Simulation summary

Calculations on BaBe₂Se₃ [Cmcm, #63] with r2SCAN+rVV10 yield a total magnetic moment per formula unit of 0.00 μB. With PBE, we obtain for Li₂CuSiP [R3m, #160] a total magnetic moment per formula unit of 0.00 μB. Calculations on beta-NaFeO2-type ZnGeN₂ with r2SCAN yield a total magnetic moment per formula unit of 0.00 μB. With r2SCAN, we obtain for Zn₁₆S₁₅Cl [I4̄3m, #217] a total magnetic moment per formula unit of 0.00 μB.